According to r2SCAN, HgCu₂GeTeS₃ [Cm, monoclinic] has a C46 of -1.1 GPa. At the r2SCAN level, ordered CaGe₀.₅Si₀.₅ [P2₁/m, monoclinic] shows a C46 of 5.1 GPa. According to r2SCAN, Ca7Ag2Au2 [Imm2] has a C44 of 10.1 GPa, a C55 of 20.7 GPa and a C66 of 17.6 GPa. At the r2SCAN level, Fe3Ni4 [Immm] (remark: without LO-TO splitting) shows a highest-frequency Γ mode without LO–TO splitting of 291 cm⁻¹. At the PBEsol level, an O substitutional on N in In₂V₄CN [P3̄m1, trigonal] (1-in-4 replacement) shows a DOS near EF (about ±0.4 eV) of 0.788 states/eV per atom. At the r2SCAN0 level, rutile NiF₂ [P4₂/mnm, tetragonal] shows an enthalpy of formation of -2.9 eV/atom. Measurements on it find a formation enthalpy of -652 kJ/mol (rutile). According to r2SCAN+rVV10 with HSE06 band edges, interstitial N in 2H-MoS2 [P63/mmc] has a number of unpaired electrons in the 0 charge state of 1 and a number of unpaired electrons in the -1 charge state of 0.00. According to AM05, LiCdBiF6 [P3] has an average high-frequency dielectric constant of 3.114, a polarization-averaged long-wavelength refractive index of 1.765 and a birefringence (ne − no) of 0.052. At the r2SCAN level, Al₂BaTeO₆ [C2/c, monoclinic] shows a calculated band gap Eg of 3.8 eV. At the r2SCAN level, Pt₆Pd₂Rh [C2/m, monoclinic] shows a resistivity–mean free path product along the worst axis of 6.36 ×10⁻¹⁶ Ω m². At the PBEsol+DMFT level, AgCo₂S₄ [Fd3̄m, cubic] (at a pressure of 5 GPa) shows a max. long-lived d moment (PM state) of 0.086 μB, a maximum short-time (τ = 0) d-shell moment of 1.309 μB and a quasiparticle mass enhancement of 1.113. At the HSE06 level, Au₂GeSe₃ [Imm2, orthorhombic] shows a calculated band gap Eg of 0.0 eV. At the PBEsol level, SnCdLi₂Te₄ [I4̄2m, tetragonal] shows a direction-averaged hole mass mh (harmonic mean) of 0.285 m_0. According to rev-vdW-DF2, ZrW2S4Se2 [P-3m1] has a V/N of 20 Å³ per atom. At the GAM level, CsO [Cmce, orthorhombic] (+2.25% [010] uniaxial strain, lateral dimensions fixed) shows an E(ε) − E(0) of 1.229 meV atom⁻¹ and an axial stress under uniaxial loading (tensile positive) of 0.770 GPa. At the r2SCAN level, AuAg₃ [Pmmm, orthorhombic] shows a dNN(Ag–Ag) of 2.88 Å and a dNN(Au–Au) of 2.89 Å. At the r2SCAN level, Ta₃ZnCa₄N₈ [R3̄m, rhombohedral] shows a real dielectric function ε1(633 nm) of 6.6 and an Im(ε) at 633 nm of 1.8. At the r2SCAN+rVV10 level, PaTl₂KBr₈ [P2/m, monoclinic] shows an E_above_hull of 63 meV atom⁻¹, a cohesive energy of the solid of 3.42 eV/atom, a calculated density of 4.59 g/cm3 and a SOC-corrected formation energy of -1.368 eV/atom. At the r2SCAN level, Sr3SnSe4 [Cmmm] shows a lowest zone-centre optic mode frequency (negative when imaginary) of 24.79 cm⁻¹. At the HSE06 level, Ca2InO3Cl [P4/nmm] shows a calculated band gap Eg of 3.8 eV. At the r2SCAN+rVV10 level, Tl3ZrBr7 [Cm] shows a calculated band gap Eg of 2.5 eV. According to r2SCAN+rVV10, C20H17NO2 [P1] has a V/N of 9 Å³ per atom. According to r2SCAN, AlPtLi₂ [F4̄3m, cubic] has an unscreened Drude plasma frequency ħω_p of 7.56 eV, a first (lowest) plasmon energy of 7.74 eV, a quasi-static Q_LSPR (−ε1/ε2) at 633 nm of 2.5, a solar absorptance of an opaque sample of 20 %, a fraction of daylight transmitted by a 10-nm-thick film of 42 % and an average interband ε₂ between 800 and 2500 nm of 24. According to r2SCAN, WTi₂CoN₅ [C2/m, monoclinic] has a calculated density of 7.42 g/cm3, a cohesive energy of the solid of 6.08 eV/atom and a DOS at the Fermi level of 0.16 per eV per atom.